Simulation summary

With r2SCAN+rVV10, we obtain for GaSe (space group C2/m) an electron effective mass of 0.24 m_e. In the lab, GaSe (phase not stated) shows an electron mass of 0.3 m_e (along c, direct-gap conduction band minimum).

With r²SCAN, we obtain for PbS3Sn (space group C2/m) an electron effective mass of 0.35 m_e.